## A15 Cr$_{3}$Ir
HSE results
cell volume: 96.58 Å³
number of formula units Z: 2

## BaZnAsH (P4/nmm, tetragonal)
HSE results
volume of the conventional unit cell: 171.3 Å³
number of atoms in the cell: 8

## RuIrO$_{4}$ (Pmn2$_{1}$, orthorhombic)
DFT-LDA results
cell volume V (12 atoms): 122.2 Å³

## AlB$_{5}$Sb$_{5}$As (Pm, monoclinic)
DFT-LDA results
volume of the conventional unit cell (Z = 1): 218.3 Å³
volume per atom: 18.19 Å³

## BaAgP7 (P-1)
r²SCAN results
volume of the unit cell: 499.3 Å³
number of atoms in the cell: 18
volume per atom: 27.74 Å³

## Na$_{2}$TiBr$_{6}$ (R$\bar{3}$, rhombohedral)
HSE06+D3 results
unit-cell volume (hexagonal axes, 27 atoms): 731.7 Å³

## Ru$_{3}$Pt (Imm2, orthorhombic)
GGA-PBE results
unit cell volume (8 atoms): 114.0 Å³

## Ca$_{2}$MoInN (P4/mmm, tetragonal)
r²SCAN results
conventional cell volume: 101.4 Å³
number of atoms in the cell: 5